Computed values

According to r2SCAN+rVV10, TlI(010) [Cmcm] with a TiS₃(001) [P2₁/m] overlayer has a work of separation per unit area of 0.296 J/m², a shortest nearest-neighbour distance across the interface of 3.60 Å and an interface dipole of 0.0207 eV.

According to r²SCAN, orthorhombic Rh₃Mn₂Si in Cmmm has a m(Si) of -0.03 μB.

At the r²SCAN level, tetragonal AlPt₁₂Zr₃ in P4/mmm shows a N(EF) of 0.27 per eV per atom.

At the r2SCAN+rVV10+SOC level, tetragonal AgSr₈ (100) in I4/mmm (13.7 Å film) shows a WF of 2.64 eV.

According to r2SCAN shifted to the HSE06 gap, BaCa2WN4 in Pbca has a long-wavelength refractive index of 2.29, an ε∞ of 5.24, a RI at 589 nm of 2.40, an optical anisotropy Δn in the long-wavelength limit of 0.031, a birefringence Δn at 589 nm of 0.040 and an Abbe number of 16.

According to r²SCAN, orthorhombic TiS in Pnma has a mean atoms-in-molecules (AIM) basin volume for Ti of 10.1 Å3 and a mean atoms-in-molecules (AIM) basin volume for S of 20.2 Å3.

According to r2SCAN with HSE06 band edges, Rh vacancy in Sr2RhSbO6 in P21/c (in the growth that favours it most) (remark: further charges may be stable) has a formation energy at the VBM for charge state -2 of 5.31 eV and a formation energy at the VBM for charge state -3 of 6.05 eV.

According to r²SCAN, Y in place of Pt at the interface of PtSi(110) on Si(111) (1.3×10¹⁴ per cm²) (remark: another sort of site lies lower; a lone dopant may differ; an idealized interface; this method failed its lab check) has a site energy w.r.t. the main interface site (substitutional, bulk-like Si) of 3.75 eV, an E(X_Si, interface) − E(X, main interface site) of -0.63 eV, an energy at the Pt site in the second atomic layer of PtSi relative to the main interface site of 0.00 eV, an energy at the Si site in bulk PtSi relative to the main interface site of 0.47 eV and an energy at the Pt site in bulk PtSi relative to the main interface site of 1.70 eV.

According to PET-OMat-S (machine-learned potential), Ru in Pm-3n has a frequency of the lowest Γ-point optical mode (negative values denote imaginary frequencies) of 67.47 cm⁻¹.

At the r2SCAN with spin–orbit coupling level, BaZrN2 in P4/nmm shows an undoped a-axis Seebeck coefficient at 900 K of -352 uV/K and a Sc (undoped, 900 K) of 966 uV/K.

At the strained cells' levels (r2SCAN, without spin-orbit coupling) level, Sr4SbI5 in C2/m shows a hole deformation potential of 2.5 eV.

According to r²SCAN, MoRuNiAl in F-43m (on the lattice of TiRuNiAl) has a frequency of the lowest Γ-point optical mode (negative values denote imaginary frequencies) of 151.0 cm⁻¹.

At the r2SCAN+rVV10 level, monoclinic C₁₄H₉BrOS in P2₁ shows a stiffness matrix element C46 of -0.5 GPa.

At the r2SCAN+U and PBEsol+U level, cubic V₄SnS₈ in F4̄3m shows a stiffness matrix element C46 of -0.2 GPa.

At the r2SCAN+rVV10 with HSE06 band edges level, a Mg-on-Sc substitution (Mg_Sc) in orthorhombic ScOCl in Pmmn (remark: further charges may be stable) shows a ZPL (e⁻ capture at q = 0) of 4.72 eV, a reorganization energy for electron capture by the q = 0 defect of 1.03 eV, a mean phonon energy of the q → q − 1 electron-capture transition with q = 0 of 35 meV, a S (Huang–Rhys, lower bound) for e⁻ capture at q = 0 of 29.3, a classical energy barrier to non-radiative electron capture by the defect in charge state 0 of 3.31 eV and a vertical emission energy for radiative electron capture by the 0 state of 3.69 eV.

According to r²SCAN, Y3PdO in Cmcm has an imaginary part of the interband dielectric function at 0.5 eV of 59, an imaginary part of the interband dielectric function at 0.75 eV of 27, an imaginary part of the interband dielectric function at 1 eV of 21, an imaginary part of the interband dielectric function at 1.25 eV of 23, an imaginary part of the interband dielectric function at 1.5 eV of 21 and an imaginary part of the interband dielectric function at 2 eV of 15.